1. Li3UF6 (Cmcm, no. 63), compare: mixture: LDA LDA equilibrium volume 9.85 Å³/atom, formation energy in the local density approximation -3.232 eV/atom, maximum local magnetic moment (LDA) 2.45 μ_B
2. CuNiF7 (P-1, no. 2), compare: mixture: LDA LDA equilibrium volume 10.93 Å³/atom, formation energy in the local density approximation -1.467 eV/atom, maximum local magnetic moment (LDA) 0.84 μ_B